Calculated properties

## Mg17Si12 (space group I-43m)
r2SCAN results
volume of the unit cell (Z = 2): 1059 Å³